1. Tl2CeP2S7 (P21/c): HSEsol unit cell volume 1217 Å³, number of formula units Z 4, volume per atom 25.35 Å³
2. YHfN2 (R-3m): PBEsol unit cell volume (hexagonal axes, Z = 3) 151.4 Å³
3. Mg7Y6Ba2 (I4/mmm): r²SCAN unit cell volume 941.1 Å³, number of formula units Z 2
4. Na3PTe4 (I-43m): PBEsol unit cell volume (Z = 2) 465.4 Å³
5. KCl (muriate of potash) (Pm-3m): PET-OMat-S+D3(BJ) (machine-learned potential) unit cell volume 53.04 Å³, number of formula units Z 1
6. PtAc6I10 (P-1): r2SCAN+rVV10 unit cell volume 774.7 Å³, number of formula units Z 1
7. K2UO4 (Pbam): r²SCAN unit cell volume (Z = 2) 242.9 Å³
8. S (elemental sulfur) (P3121): CHGNet 0.3.0+D3(BJ) (machine-learned potential) unit cell volume (3 atoms) 74.16 Å³
9. Fe2CuSr3O8 (Pmmm): r²SCAN unit cell volume 167.4 Å³, number of atoms in the cell 14
10. Be4SiN4 (P-43m): r²SCAN unit cell volume (9 atoms) 65.34 Å³
11. ErNi2B2 (C2/c): PBE unit cell volume (Z = 4) 238.4 Å³, volume per atom 11.92 Å³
12. HfSi3C4 (R3m): PET-OMAD-S+D3(BJ) (machine-learned potential) unit cell volume (hexagonal axes, 24 atoms) 274.6 Å³
13. AlW (P4/nmm): PET-OMAD-S (machine-learned potential) unit cell volume (4 atoms) 60.71 Å³
14. RhTlCs2Cl6 (Fm-3m): PET-OMAD-S+D3(BJ) (machine-learned potential) unit cell volume (40 atoms) 1110 Å³, volume per atom 27.76 Å³
15. NbTaC2 (P-6m2): SevenNet-l3i5 (machine-learned potential) unit cell volume 53.29 Å³, number of formula units Z 1
16. MnLuN (P4/nmm): r²SCAN unit cell volume 168.7 Å³, number of atoms in the cell 12